Sc5Pd2In4 [Pbam] by r2SCAN → magnetic moment 0.00 Bohr magnetons per atom
Sc8FeGa3 [P63mc] by r2SCAN → magnetic moment 0.04 Bohr magnetons per atom